Ag3Bi3InSe8 in R-3m; r2SCAN+rVV10; N(E_F) with SOC 0.28 per eV per atom
Mg2FeO2(BO3) in Pbam; r2SCAN+U; electron DOS effective mass 6.2 m₀; effective density of states at the conduction band edge at 300 K 3.9e+20 cm⁻³; spacing of the two lowest conduction bands in the spin channel of the CBM 0.00 eV; effective mass of a hole (m*_h) 2.0 m₀; m*_DOS,h 4.9 m₀; effective density of states in the valence band at 300 K 2.7e+20 cm⁻³